Simulation summary

[r²SCAN] La12OCl34 (Pm): formation enthalpy = -2.81 eV per atom
[r²SCAN] Sc2Zn5In (Cmcm): real part of the dielectric function at 633 nm = -6.7, imaginary dielectric function ε_2(633 nm) = 15
[r²SCAN] La₄NSeS₂ (No. 10): formation enthalpy = -2.10 eV per atom
[PET-OMAD-S (machine-learned potential)] ordered Mg₀.₅Hg₀.₅S₀.₂₅Se₀.₇₅ (No. 156): wavenumber of the lowest-lying optical phonon at the Brillouin zone centre (negative if imaginary) = 18.63 cm-1